triclinic Au5Sn (P-1)
functional: rMS-RPBEl
density of states within about 0.4 eV of the Fermi level: 0.321 states/eV per atom

Ga7N3As4 (R3m), at 8 GPa
functional: DFT-LDA
density of states within about 0.4 eV of the Fermi level: 0.075 states/eV per atom

trigonal GeSi5C5Sn (P3m1)
functional: DFT (PBEsol)
density of states within about 0.4 eV of the Fermi level: 0.127 states/eV per atom

HfZr7C4As (R3m)
functional: DFT (PBEsol)
density of states within about 0.4 eV of the Fermi level: 0.430 states/eV per atom
shear modulus (Hill average): 82.62 GPa
Young's modulus (Hill average): 204.8 GPa
elastic constant C11: 304.6 GPa
elastic constant C12: 71.41 GPa
elastic constant C13: 69.69 GPa